First-principles data

platinum ruthenium nickel silicide (PtRuNi2Si4) (Pm) / vdW-DF2 / cell volume V: 116.6 Å³ / number of formula units Z: 1 / volume per atom: 14.57 Å³
GeSe2 (P-3m1) / r²SCAN+rVV10 / unit cell volume (Z = 1): 69.17 Å³ / volume per atom: 23.06 Å³
magnesium zirconium nitride (MgZr5N6) (C2/m) / r2SCAN meta-GGA / unit cell volume (Z = 2): 283.2 Å³
lithium cadmium iodide (Li2CdI4) (I-42m) / HSEsol / conventional cell volume: 507.4 Å³ / number of formula units Z: 2
Cl6INa (R-3) / r²SCAN0+SOC / unit cell volume (hexagonal axes, 24 atoms): 667.8 Å³
AgGaGeSe4 (I-4) / r2SCAN meta-GGA / conventional cell volume: 357.4 Å³ / number of atoms in the cell: 14
zinc gold fluoride (ZnAuF3) (P-1) / r2SCAN meta-GGA / volume of the unit cell (Z = 16): 1054 Å³
sodium scandium tungsten oxide (NaScW2O8) (P-3m1) / PET-OMAD-S (machine-learned potential) / cell volume: 189.2 Å³ / number of formula units Z: 1
copper aluminum gallium oxide (Cu2AlGaO4) (Imm2) / r2SCAN meta-GGA / unit cell volume: 334.2 Å³ / number of atoms in the cell: 32 / volume per atom: 10.44 Å³
ordered Al0.25Ga0.75P (P-43m) / PBE+D4 / cell volume: 161.6 Å³ / number of atoms in the cell: 8
wurtzite AlN (P6_3mc) / DFT (PBEsol) / cell volume (Z = 2): 42.16 Å³
Li2TlAs (Fm-3m) / MACE-MPA-0 (machine-learned potential) / cell volume: 307.8 Å³ / number of formula units Z: 4